r²SCAN+rVV10 predicts that C6H14AgClN2O4 (space group P21/m) has an energy above hull (E_hull) of 445 meV per atom, an atomisation energy per atom of 3.94 eV atom⁻¹ and a density of 2.22 g/cm3.
DFT-r2SCAN gives double perovskite NaLaMgTeO6 an energy above hull (E_hull) of 0.0 meV per atom, an atomisation energy per atom of 5.02 eV atom⁻¹, a density of 5.61 g/cm3 and a ΔHf (incl. SOC) of -2.408 eV atom⁻¹.
r²SCAN+rVV10 gives RbPb2LaBr8 (space group P2/m, no. 10) an energy above hull (E_hull) of 95 meV per atom, an atomisation energy per atom of 3.48 eV atom⁻¹, a density of 4.64 g/cm3 and a ΔHf (incl. SOC) of -1.505 eV atom⁻¹.
DFT-r2SCAN predicts that LiHgNpO5 (space group C2/c, no. 15) has an energy above hull (E_hull) of 34 meV per atom, an atomisation energy per atom of 4.61 eV atom⁻¹, a density of 7.34 g/cm3 and a ΔHf (incl. SOC) of -2.074 eV atom⁻¹.
DFT-r2SCAN predicts that PaOCl2 (space group Pbam) has an energy above hull (E_hull) of 0.0 meV per atom, an atomisation energy per atom of 5.81 eV atom⁻¹, a density of 5.63 g/cm3 and a ΔHf (incl. SOC) of -2.858 eV atom⁻¹.
r²SCAN+U predicts that Rb2NaMoF6 (space group Fm-3m, no. 225) has an energy above hull (E_hull) of 0.0 meV per atom and a density of 4.19 g/cm3. Experimentally, it has a density of 4.13 g/cm³ (elpasolite, powder).
r²SCAN+U gives CaCu3Ga2Ru2O12 (space group C2/m) an energy above hull (E_hull) of 11 meV per atom and a density of 6.31 g/cm3.
DFT-r2SCAN predicts that Li2PbGeSe4 (space group I-42m, no. 121) has an energy above hull (E_hull) of 0.0 meV per atom, an atomisation energy per atom of 3.35 eV atom⁻¹, a density of 5.27 g/cm3 and a ΔHf (incl. SOC) of -0.819 eV atom⁻¹.
r²SCAN+U predicts that K2CrOF5 (space group Cmcm) has an energy above hull (E_hull) of 52 meV per atom and a density of 2.97 g/cm3.
r²SCAN+rVV10 gives K2CdZn2Te4 (space group C2/m, no. 12) an energy above hull (E_hull) of 31 meV per atom, an atomisation energy per atom of 2.62 eV atom⁻¹, a density of 4.95 g/cm3 and a ΔHf (incl. SOC) of -0.769 eV atom⁻¹.
r²SCAN+rVV10 gives Rb2CdSiS4 (space group Fddd, no. 70) an energy above hull (E_hull) of 81 meV per atom, an atomisation energy per atom of 3.62 eV atom⁻¹ and a density of 3.12 g/cm3.
r²SCAN+rVV10 gives CaMg2Sb2 (space group P-3m1) an energy above hull (E_hull) of 0.0 meV per atom, an atomisation energy per atom of 3.17 eV atom⁻¹, a density of 3.92 g/cm3 and a ΔHf (incl. SOC) of -0.881 eV atom⁻¹. Experiment gives CaMg2Sb2 (P-3m1) a density of 3.95 g/cm³ (Al2CaSi2 type, direct density measurement).
r²SCAN+U predicts that La2CoPtO6 (space group R-3) has an energy above hull (E_hull) of 11 meV per atom, a density of 8.32 g/cm3 and a ΔHf (incl. SOC) of -2.472 eV atom⁻¹.
DFT-r2SCAN predicts that Li2(OH)At (space group Pnma, no. 62) has an energy above hull (E_hull) of 0.0 meV per atom, a density of 3.96 g/cm3 and a ΔHf (incl. SOC) of -1.431 eV atom⁻¹.
DFT-r2SCAN predicts that Fr3PuF7 (space group Cm) has an energy above hull (E_hull) of 0.0 meV per atom, a density of 6.39 g/cm3 and a ΔHf (incl. SOC) of -3.393 eV atom⁻¹.
r²SCAN+rVV10 gives ordered K3OBr0.5Cl0.5 (space group Cmmm, no. 65) an energy above hull (E_hull) of 18 meV per atom, an atomisation energy per atom of 2.97 eV atom⁻¹ and a density of 2.38 g/cm3.
r²SCAN+rVV10 predicts that 3R-tantalum(IV) sulfide has an energy above hull (E_hull) of 0.0 meV per atom, a density of 6.91 g/cm3, a ΔHf (incl. SOC) of -1.208 eV atom⁻¹ and a binding energy per atom relative to free atoms (SOC included) of 5.88 eV atom⁻¹. As measured, TaS2 (hexagonal) has a formation enthalpy of -354 kJ/mol (298 K). As measured, TaS2 (phase not stated) has a density of 6.86 g/cm³ and a cohesive energy of 5.87 eV per atom.
DFT-r2SCAN predicts that Na3Mn2US6 (space group C2/m, no. 12) has an energy above hull (E_hull) of 0.0 meV per atom, an atomisation energy per atom of 4.18 eV atom⁻¹, a density of 4.12 g/cm3 and a ΔHf (incl. SOC) of -1.452 eV atom⁻¹.
r²SCAN+U+rVV10 gives KCu2TiCl8 (space group P-1, no. 2) an energy above hull (E_hull) of 40 meV per atom and a density of 2.81 g/cm3.
r²SCAN+rVV10 gives Ba2GaTiTe5 (space group Cmc21) an energy above hull (E_hull) of 36 meV per atom, an atomisation energy per atom of 4.04 eV atom⁻¹, a density of 5.67 g/cm3 and a ΔHf (incl. SOC) of -1.268 eV atom⁻¹.
DFT-r2SCAN gives CaCuAsO4 (space group Imma) an energy above hull (E_hull) of 87 meV per atom, an atomisation energy per atom of 4.70 eV atom⁻¹ and a density of 4.50 g/cm3.
r²SCAN+U predicts that CaYV2O6 (space group Pc) has an energy above hull (E_hull) of 6 meV per atom and a density of 4.93 g/cm3.
DFT-r2SCAN gives MnAl2Se2S2 (space group C2) an energy above hull (E_hull) of 5 meV per atom, an atomisation energy per atom of 4.17 eV atom⁻¹ and a density of 3.35 g/cm3.
r²SCAN+U+rVV10 gives NiMn3O8 (space group R-3m, no. 166) an energy above hull (E_hull) of 130 meV per atom and a density of 4.73 g/cm3.